According to PET-OMAD-S (machine-learned potential), Al$_3$B$_2$P$_5$ [Imm2, no. 44] has a volume of the unit cell of 328.6 Å³ and a number of atoms in the cell of 20.
At the DFT (r2SCAN) level, Ge$_2$SeTe [Pmm2, no. 25] shows a conventional cell volume of 102.9 Å³ and a number of atoms in the cell of 4.
At the r²SCAN+rVV10 level, ZnAl$_2$SnO$_5$ [Pca2$_1$, no. 29] shows a volume of the conventional unit cell of 401.0 Å³, a number of formula units Z of 4 and a volume per atom of 11.14 Å³.
At the hybrid DFT (HSE06) level, ScZnCoGa [F$\bar{4}$3m, no. 216] shows a volume of the conventional unit cell of 230.5 Å³, a number of atoms in the cell of 16 and a volume per atom of 14.41 Å³.
At the DFT (r2SCAN) level, BaSrAl$_4$S$_8$ [C222, no. 21] shows a volume of the conventional unit cell of 692.1 Å³ and a number of formula units Z of 2.
According to r²SCAN+rVV10, CaNi$_2$AgZn$_2$ [P$\bar{3}$m1, no. 164] has a cell volume (Z = 1) of 97.86 Å³.
According to DFT (r2SCAN), KTlSn$_2$O$_3$ [R3, no. 146] has a unit-cell volume (hexagonal axes) of 1935 Å³ and a number of atoms in the cell of 84.
At the DFT (r2SCAN) level, La$_3$Rh$_2$Pd$_2$Ge$_4$ [Immm, no. 71] shows a cell volume of 458.7 Å³ and a number of formula units Z of 2.
According to r²SCAN+rVV10, La$_9$Rh$_2$Te$_7$ [Immm, no. 71] has a volume of the unit cell (36 atoms) of 1171 Å³.
At the DFT (PBEsol) level, Cu$_4$In$_2$Al$_2$S$_6$TeSe [P1, no. 1] shows a unit-cell volume of 331.8 Å³ and a number of formula units Z of 1.
At the DFT (r2SCAN) level, YAu$_3$Si$_2$ [C2/m, no. 12] shows a unit cell volume of 453.4 Å³ and a number of formula units Z of 4.
At the hybrid DFT (HSE06) level, CdZn$_4$SSe$_4$ [I$\bar{4}$m2, no. 119] shows a volume of the conventional unit cell of 471.0 Å³ and a number of formula units Z of 2.
According to r²SCAN+D3(BJ)-ATM, KAg$_3$TiSe$_4$ [P$\bar{4}$3m, no. 215] has a unit cell volume of 256.5 Å³, a number of formula units Z of 1 and a volume per atom of 28.50 Å³.
According to DFT (PBEsol), TaNbCN [Pm, no. 6] has a cell volume (8 atoms) of 106.4 Å³.
According to DFT (PBEsol), LaCu$_2$AsP [Cmmm, no. 65] has a volume of the unit cell of 345.8 Å³ and a number of atoms in the cell of 20.
At the PET-MAD-S 1.6 (machine-learned potential) level, Cd$_3$Hg$_2$S$_4$Se [Imm2, no. 44] shows a unit-cell volume of 423.3 Å³, a number of formula units Z of 2 and a volume per atom of 21.17 Å³.